First-principles data

With HSE06 + SOC, we obtain for electrons in the conduction band of SnGaBa2P [#11] a (S²σ/τ)_max at room temperature of 13 ×10¹⁰ W/(m K² s), a (S²σ/τ)_max at T = 600 K of 28 ×10¹⁰ W/(m K² s) and a (S²σ/τ)_max at T = 900 K of 39 ×10¹⁰ W/(m K² s).